1. MnSb(10-10)/PdCu3(110): r2SCAN+rVV10 work of separation 2.30 J/m2, shortest interfacial contact distance 2.45 Å, ΔΦ (film relative to the substrate) 0.225 eV